DFT (r2SCAN) gives ordered Mg0.2Zn0.8O (No. 156) a bulk over shear modulus of 3.30, a longitudinal sound speed of 6.28 km/s, a transverse sound speed of 2.92 km/s, a mean sound speed of 3.29 km/s, a Debye temperature of 430 K and a minimum lattice thermal conductivity of 1.3 W/(m K). DFT (r2SCAN) gives La8Ir4Ag (No. 12) a states at the Fermi level of 0.73 per eV per atom.